Simulation summary

| Crystal | Space group | Method | Remark | Result | experiment |
|---|---|---|---|---|---|
| Cs6RbSiAs7S15 | P-1 | r2SCAN+rVV10 | - | volumetric mass density 3.40 g/cc; energy above the convex hull of competing phases 51 meV per atom; atomization energy per atom 3.39 eV/atom | - |
| LaCu2Al4Si (lanthanum copper aluminum silicide) | #25 | r2SCAN+rVV10 | - | volumetric mass density 4.74 g/cc; energy above the convex hull of competing phases 114 meV per atom; atomization energy per atom 4.39 eV/atom; DOS at EF 0.21 per eV per atom | - |
| TiVPd4 | Pmmm | r²SCAN | - | volumetric mass density 9.82 g/cc | - |
| amorphous Zn26.8In18.6O54.6 | - | r2SCAN+rVV10 | a learned potential made the glass | gravimetric density 6.164 g/cc; modulus of elasticity in tension 99.579 GPa; average cation coordination number 4.701; bond length (mean) 2.064 Å; formation energy -1.635 eV/atom | - |
| BaCaNb2B8 (barium calcium niobium boride) | #71 | r²SCAN | - | volumetric mass density 5.517 g/cc; mean nearest-neighbour distance 2.086 Å; cell parameter a 3.118 Å; lattice parameter b 5.408 Å; c 16.05 Å; Ca–neighbour distance averaged over the 12 closest atoms 2.948 Å | - |
| CsNaLiYBi2 | #59 | r²SCAN | - | volumetric mass density 5.09 g/cc; atomization energy per atom 2.75 eV/atom | - |
| amorphous Si16.6Al12.4Zr6.4O64.6 | - | r2SCAN+rVV10 | a learned potential made the glass | gravimetric density 3.146 g/cc; modulus of elasticity in tension 95.723 GPa; average cation coordination number 4.515; bond length (mean) 1.806 Å; formation energy -3.135 eV/atom | - |
| NiPtPb2 intermetallic | #164 | r²SCAN | - | volumetric mass density 13.55 g/cc; energy above the convex hull of competing phases 38 meV per atom; atomization energy per atom 4.13 eV/atom; DOS at EF 0.45 per eV per atom | - |
| HgCdSe2 (mercury cadmium selenide) | #113 | r2SCAN+rVV10 | - | volumetric mass density 7.01 g/cc; energy above the convex hull of competing phases 16 meV per atom; atomization energy per atom 2.34 eV/atom | - |
| Sc2InP (scandium indium phosphide) | #194 | r²SCAN | - | volumetric mass density 4.43 g/cc; energy above the convex hull of competing phases 62 meV per atom; atomization energy per atom 4.52 eV/atom; DOS at EF 0.63 per eV per atom | - |
| Sc5GaSn3 intermetallic | #193 | r²SCAN | - | volumetric mass density 5.46 g/cc | - |
| LaPa2O6 (lanthanum protactinium oxide) | #71 | HSE | - | volumetric mass density 9.33 g/cc; energy above the convex hull of competing phases 43 meV per atom | - |
| amorphous GeAsSbTe (atomic ratio Ge:As:Sb:Te = 36:8:16:40) | - | a learned potential | - | specific mass 5.527 g/cc; atomic number density 32.421 atoms/nm³; MCN 3.175 | - |
| C14 TaCo2 | #194 | r²SCAN | - | volumetric mass density 12.89 g/cc; atomization energy per atom 5.90 eV/atom; DOS at EF 1.11 per eV per atom | TaCo2 (α, MgZn2 type, P63/mmc): density 12.73 g/cm³ (X-ray density, X-ray diffraction) |
| amorphous In30.8Zn7.8Sn2.5O58.9 | - | r2SCAN+rVV10 | a learned potential made the glass | specific mass 6.71 g/cc | - |
| MgWO4 (magnesium tungsten oxide) | #65 | r²SCAN | - | volumetric mass density 6.81 g/cc; energy above the convex hull of competing phases 149 meV per atom; atomization energy per atom 6.01 eV/atom | MgWO4 (P2/c): density 6.89 g/cm³ |
| NbV3O8 (niobium vanadium oxide) | #65 | r2SCAN+U | - | volumetric mass density 4.96 g/cc; energy above the convex hull of competing phases 15 meV per atom | - |
| Gd7LuNi8O16 (gadolinium lutetium nickel oxide) | #2 | HSE | - | volumetric mass density 6.52 g/cc; energy above the convex hull of competing phases 124 meV per atom | - |
| CuTiF6 | P-1 | r2SCAN+U+rVV10 | - | volumetric mass density 3.90 g/cc; energy above the convex hull of competing phases -22 meV per atom | - |
| BaSe3 | C2/m | r2SCAN+rVV10 | - | volumetric mass density 5.38 g/cc | BaSe3 (BaS3 type, P-421m): density 5.52 g/cm³ (X-ray powder diffraction) |
| Mn2CoPo3 | #194 | r²SCAN | - | volumetric mass density 8.80 g/cc; energy above the convex hull of competing phases 131 meV per atom; atomization energy per atom 3.04 eV/atom; DOS at EF 0.30 per eV per atom | - |
| La2HfO4 (lanthanum hafnium oxide) | #156 | r²SCAN | - | volumetric mass density 7.06 g/cc; energy above the convex hull of competing phases 83 meV per atom; atomization energy per atom 7.06 eV/atom; DOS at EF 0.07 per eV per atom | - |
| CuRu2O6 | Pbcn | r2SCAN+U | - | volumetric mass density 6.33 g/cc | - |
| amorphous Hf22.1La13.5O64.4 | - | r2SCAN+rVV10 | a learned potential made the glass | gravimetric density 8.075 g/cc; modulus of elasticity in tension 109.067 GPa; average cation coordination number 6.464; bond length (mean) 2.261 Å; formation energy -3.756 eV/atom | - |